Computed values

PET-MAD-S 1.6 (machine-learned potential) run on Au7Cu in Cmmm (remark: doubtful: it relaxed to a cell whose proportions differ from the given one's by over 8%) finished: lowest zone-center optical phonon frequency (negative if imaginary) = 38.40 cm⁻¹
r²SCAN+D3(BJ)-ATM run on MgZn4S5 in I-4 finished: lowest zone-center optical phonon frequency (negative if imaginary) = 96.35 cm⁻¹, average high-frequency dielectric constant = 5.044, mean long-wavelength refractive index = 2.246, extraordinary minus ordinary refractive index = -0.002
r2SCAN meta-GGA run on Ti2TaNbCu8 in C2/m, no. 12 finished: lowest zone-center optical phonon frequency (negative if imaginary) = 82.36 cm⁻¹
HSE06 hybrid DFT run on V2GaC in R3m, no. 160 finished: lowest zone-center optical phonon frequency (negative if imaginary) = 128.1 cm⁻¹